Mg2AgSn2 (space group No. 65) / DFT (r2SCAN) / reflectance (λ = 450 nm) 78 % / reflectance (λ = 550 nm) 84 % / reflectance (λ = 633 nm) 90 % / reflectance (λ = 650 nm) 90 %